DFT results

We ran r²SCAN+rVV10 on Tl2InSe3 in Ibam and found that its cell volume V (Z = 8) is 1344 Å³. When ZnHg3Te4 in I-42m is calculated with r²SCAN, the unit-cell volume is 537.3 Å³ and the number of formula units Z is 2. When bismuth vanadium tetraoxide (BiVO4) in P-4m2 is calculated with GGA-PBE, the cell volume is 74.10 Å³, the number of formula units Z is 1 and the volume per atom is 12.35 Å³. When VTi2Si3 in Amm2 is calculated with optB86b-vdW, the cell volume (12 atoms) is 167.1 Å³. We ran r²SCAN on Ga4PdRu2 in I4/mmm and found that its conventional cell volume (14 atoms) is 211.8 Å³. We ran SG4 on Al4BaGeSi2 in P4/mmm and found that its conventional cell volume (8 atoms) is 166.3 Å³. When ordered Mg0.1Cd0.1Zn0.8Se in Pm is calculated with GGA-PBEsol, the unit cell volume is 464.2 Å³, the number of atoms in the cell is 20 and the volume per atom is 23.21 Å³. We ran LDA on B20 cobalt monogermanide and found that its unit cell volume (Z = 4) is 92.99 Å³. When Al2Be9Cu6Y2 in R-3m is calculated with GGA-PBE, the unit cell volume (hexagonal axes, Z = 3) is 692.0 Å³. When lutetium trichloride (LuCl3) in P63/mmc is calculated with r²SCAN+rVV10, the volume of the unit cell is 245.6 Å³ and the number of atoms in the cell is 8. We ran r²SCAN+U on V2LiO5 in P21/m and found that its unit cell volume is 176.8 Å³, its number of atoms in the cell is 16 and its volume per atom is 11.05 Å³. We ran GGA-PBEsol on Ga2Ge2O7 in C2/c and found that its volume of the unit cell (Z = 4) is 531.2 Å³. We ran HSE on InZnPS in Pmn21 and found that its cell volume V is 183.8 Å³, its number of atoms in the cell is 8 and its volume per atom is 22.98 Å³. When Be2Hg2MgSe5 in I-4m2 is calculated with r²SCAN, the unit cell volume is 469.7 Å³, the number of formula units Z is 2 and the volume per atom is 23.48 Å³. When Al2ScLuO6 in P21/c is calculated with SevenNet-0+D3(BJ) (machine-learned potential), the unit cell volume (Z = 2) is 221.0 Å³. We ran r²SCAN on Cu4Ag3O8 in P-1 and found that its unit-cell volume is 183.8 Å³ and its number of formula units Z is 1. We ran GGA-PBEsol on AgTe3 in Im-3m and found that its conventional cell volume is 216.6 Å³, its number of atoms in the cell is 8 and its volume per atom is 27.07 Å³. When CoHfSi in Pnma is calculated with GGA-PBEsol, the unit cell volume is 168.5 Å³, the number of atoms in the cell is 12 and the volume per atom is 14.04 Å³. When Zr2S3 in C2/m is calculated with GGA-PBEsol, the cell volume V (Z = 4) is 393.0 Å³. We ran GGA-PBE on ordered Ga0.5Al0.5P in Pmn21 and found that its cell volume V is 168.9 Å³, its number of atoms in the cell is 8 and its volume per atom is 21.11 Å³. We ran LDA on Zn2Cl3Br in Pmm2 and found that its unit cell volume is 137.3 Å³, its number of formula units Z is 1 and its volume per atom is 22.89 Å³. When V4MoIr5 in P4/mmm is calculated with GGA-PBEsol, the unit cell volume is 136.9 Å³ and the number of atoms in the cell is 10. We ran PET-OMAD-S (machine-learned potential) on NbTiGe4 in F222 and found that its unit cell volume is 376.6 Å³ and its number of formula units Z is 4. When Ca2Ce2H9 in I4/mmm is calculated with r²SCAN, the volume of the unit cell (Z = 2) is 326.6 Å³ and the volume per atom is 12.56 Å³. We ran r²SCAN on BiY4N3 in P63/mmc and found that its unit cell volume (Z = 2) is 285.4 Å³. When SnIrNiTi in I-4m2 is calculated with r²SCAN+rVV10, the unit cell volume (Z = 2) is 119.7 Å³. When In3Cs3Sb2 in R-3m is calculated with PET-MAD-S 1.6 (machine-learned potential), the cell volume (hexagonal axes) is 936.1 Å³ and the number of formula units Z is 3. When rock-salt stannous telluride is calculated with r²SCAN, the conventional cell volume (Z = 4) is 258.5 Å³. We ran r²SCAN+rVV10 on Nb2SnPbS4 in R-3m and found that its unit cell volume (hexagonal axes) is 498.0 Å³, its number of atoms in the cell is 24 and its volume per atom is 20.75 Å³. When InBN2 in Cm is calculated with r²SCAN, the unit cell volume (16 atoms) is 163.1 Å³. When Bi4GeS7 in P-3m1 is calculated with r²SCAN+rVV10, the unit-cell volume is 300.7 Å³ and the number of formula units Z is 1. When InBAs2 in R3m is calculated with r²SCAN, the conventional cell volume (hexagonal axes) is 498.0 Å³ and the number of atoms in the cell is 24.